Simulation summary

Compound, Space group, System, Theory, Remark, Result
Al12C3N8, R3m, -, r²SCAN, -, atomic volume 10.8 Å³ per atom
KNbO3/PbSnO3 on LaScO3(001), -, -, a dielectric-dependent hybrid+SOC, this method failed a lab check: barrier for electrons, conduction band offset (PbSnO₃ relative to KNbO₃) 0.587 eV
C2H18CoN2O12S2, P-1, -, r2SCAN+U+rVV10, -, electron occupation of the 2p subshell per nitrogen atom 3.9; centroid of the occupied N 2p PDOS (E_VBM = 0) -7.49 eV; electron occupation of the 1s subshell per hydrogen atom 0.5; centroid of the occupied H 1s PDOS (E_VBM = 0) -7.00 eV; electron occupation of the 3d subshell per cobalt atom 7.2; centroid of the occupied Co 3d PDOS (E_VBM = 0) -2.10 eV
In₃Au₂PdSc₃, "P6̄2m, no. 189", -, r²SCAN, -, Fermi-level DOS including spin-orbit effects 0.36 per eV per atom
AgSbF₆ (silver(I) hexafluoroantimonate), "Ia3̄, no. 206", Fᵢ defect, r2SCAN with HSE06 band edges, "further charges may be stable; From another starting structure this defect rearranged the whole cell, so a lower form exists, its energies are upper limits, and its levels may be wrong", number of unpaired electrons per defect of charge 0 1; number of unpaired electrons per defect of charge -1 0.00
VPaRbO₄, "Imma, no. 74", -, r2SCAN+U, -, mh* (∥ a) 4.0 m0
GeSb2, P-3m1, -, r2SCAN+rVV10, -, density ρ 6.91 g/cc; energy relative to competing phases 137 meV per atom; E_coh per atom 3.08 eV per atom; density of states at the Fermi level 0.46 per eV per atom
Cu₂Pt, "C2/m, no. 12", under 16 GPa, HISS, -, density of electronic states g(E) within roughly 0.2 eV on either side of the Fermi level 0.242 states/eV per atom
P₄ON₆, "Pnnm, no. 58", Va_{O} defect, DD-RSH-CAM, further charges may be stable, transition level (2+/0) above Ev 2.33 eV; transition level (2+/0) below Ec 5.41 eV; acceptor level (0/-) above Ev 5.16 eV; acceptor level (0/-) below Ec 2.57 eV; double acceptor level (-/2-) above Ev 5.53 eV; double acceptor level (-/2-) below Ec 2.20 eV
CuPd₃Sb, "P2₁/m, no. 11", -, r²SCAN, -, palladium 4d density of states at the Fermi energy per eV per palladium atom 0.21; copper 3d density of states at the Fermi energy per eV per copper atom 0.11; antimony 5s density of states at the Fermi energy per eV per antimony atom 0.071; antimony 5p density of states at the Fermi energy per eV per antimony atom 0.36
C₈H₅ClN₄, "P1̄, no. 2", -, r2SCAN+rVV10, -, E_form 0.05 eV per atom
Pr5Ni19, R-3m, -, r²SCAN, "metallic, and in good metals electrons carry most of the heat", bulk/shear modulus ratio 2.46; speed of sound (longitudinal) 4.97 km s⁻¹; transverse acoustic velocity 2.55 km s⁻¹; Debye sound velocity vD 2.86 km s⁻¹; Debye temperature TD 350 K; minimum lattice thermal conductivity 0.95 W/mK